We ran r2SCAN+rVV10 on monoclinic Sr2P3 (P2_1/c, monoclinic) and found that its elastic constant (C11) is 88.2 GPa, its elastic constant (C12) is 38.4 GPa, its elastic constant (C13) is 22.4 GPa, its elastic constant (C22) is 90.8 GPa, its elastic constant (C23) is 24.0 GPa and its elastic constant (C33) is 79.1 GPa.
When tetragonal Ba5Ag3 (I4/mcm, tetragonal) is calculated with r2SCAN, the states at the Fermi level per eV per atom of its element (Ba 5d) is 0.89 and the states at the Fermi level per eV per atom of its element (Ag 4d) is 0.026.
We ran HSE06 on Br at the Se position in tetragonal CuAlSnSe4 (I-4, tetragonal) (substitution level 1/20) and found that its lattice constant a is 5.664 Å, its lattice constant c is 11.26 Å, its mean distance from the doped site to its 3 nearest neighbours is 2.749 Å and its change in volume per atom is 1.423 %.
When glassy 68.2SnO2-17.6Ga2O3-14.1WO3 (mol%) is calculated with r2SCAN+rVV10 (remark: a learned potential made the glass), the density is 6.382 g/cm³, the Young's modulus is 114 GPa, the mean coordination of the cations is 5.50, the mean bond length is 1.998 Å and the formation energy is -1.87 eV/atom.